Simulation summary

A (100) slab of VS [#63] (S termination above V) was studied in r2SCAN, where its sphere-integrated magnetic moment of the topmost vanadium atoms equals 2.03 Bohr magnetons.